DFT-LDA predicts that Ti4Al2CN (P-3m1) has a cell volume (8 atoms) of 103.4 Å³.
DFT-LDA gives B1 In1 Sb2 (R3m, #160) a conventional cell volume (hexagonal axes, Z = 3) of 295.1 Å³ and a volume per atom of 24.59 Å³.
DFT-LDA predicts that O6 Pb2 Sn1 Ti1 (I4/m, #87) has a conventional cell volume (20 atoms) of 248.5 Å³ and a volume per atom of 12.42 Å³.
HSE06+D3 predicts that PbF3 (Pmn21) has a cell volume of 227.8 Å³, a number of atoms in the cell of 16 and a volume per atom of 14.24 Å³.
MACE-MPA-0 (machine-learned potential) gives perovskite-type RbNbO3 (Amm2, #38) a unit-cell volume (Z = 2) of 145.9 Å³.
r2SCAN meta-GGA gives Y2HfSi (P4/mbm) a unit cell volume of 1636 Å³, a number of formula units Z of 16 and a volume per atom of 25.56 Å³.
r2SCAN+D3(BJ)-ATM gives Sb3 Sc1 Se4 Te2 (Pm, #6) a unit cell volume (10 atoms) of 284.9 Å³.
r2SCAN meta-GGA gives Mg2Ag7Sn2Sb (Cmmm) a unit cell volume (Z = 2) of 485.0 Å³.
PBE+D3(BJ) gives SbGaAs2 (P3m1) a volume of the unit cell (Z = 1) of 111.2 Å³ and a volume per atom of 27.80 Å³.
r2SCAN meta-GGA gives Al4 In1 P5 (Cm, #8) a cell volume (20 atoms) of 429.2 Å³.
r2SCAN meta-GGA gives Ag2 Ge1 S2 Te1 (Cmc2_1, #36) a unit cell volume (24 atoms) of 605.9 Å³ and a volume per atom of 25.25 Å³.
r2SCAN meta-GGA gives Ce1 Gd1 Ni2 (Amm2, #38) a unit cell volume of 162.1 Å³ and a number of atoms in the cell of 8.
r2SCAN+U predicts that B1 Fe1 Ni2 O5 (Cmcm, #63) has a volume of the conventional unit cell (Z = 4) of 338.8 Å³ and a volume per atom of 9.410 Å³.
r2SCAN meta-GGA gives Cs1 Rh1 Ru1 Sc3 Sn1 (I4/mmm, #139) a unit cell volume (28 atoms) of 702.5 Å³.
r2SCAN meta-GGA gives Ag2 Ni1 O3 (Cm, #8) a unit-cell volume of 286.8 Å³ and a number of formula units Z of 4.
DFT (PBE) gives Ba2 Lu1 O6 U1 (P2_1/c, #14) a volume of the conventional unit cell of 328.2 Å³, a number of atoms in the cell of 20 and a volume per atom of 16.41 Å³.
r2SCAN+rVV10 predicts that Pd2 S3 Se1 (P1, #1) has a conventional cell volume of 119.0 Å³ and a number of formula units Z of 1.
DFT (PBEsol) predicts that IrCu3Al6 (P3m1) has a unit cell volume (10 atoms) of 148.5 Å³ and a volume per atom of 14.85 Å³.
HSE06 hybrid DFT gives Bi1 C1 In1 O1 Y6 (F-43m, #216) a conventional cell volume (Z = 4) of 905.2 Å³.
r2SCAN meta-GGA predicts that Pa1 S2 (P-62m, #189) has a conventional cell volume (Z = 3) of 187.7 Å³.
HSE06 hybrid DFT predicts that Ca1 Li2 (Fd-3m, #227) has a unit cell volume (24 atoms) of 686.9 Å³.
MEAM (force field) gives Fe1 Pt1 (R-3m, #166) a volume of the conventional unit cell (hexagonal axes, 6 atoms) of 81.03 Å³ and a volume per atom of 13.51 Å³.
r2SCAN meta-GGA predicts that Ba2 O6 Tb1 W1 (Fm-3m, #225) has a unit-cell volume (40 atoms) of 598.0 Å³.
MACE-MPA-0 (machine-learned potential) gives O6 Pd1 Y2 Zn1 (R-3, #148) a cell volume (hexagonal axes) of 370.4 Å³ and a number of formula units Z of 3.